Calculated properties

At the r²SCAN+rVV10 level, NbBi2 (space group I4/mcm) shows an interband contribution to ε<sub>2</sub> at 0.5 eV of 69, an interband contribution to ε<sub>2</sub> at 0.75 eV of 42, an interband contribution to ε<sub>2</sub> at 1 eV of 40, an interband contribution to ε<sub>2</sub> at 1.25 eV of 34, an interband contribution to ε<sub>2</sub> at 1.5 eV of 27 and an interband contribution to ε<sub>2</sub> at 2 eV of 24.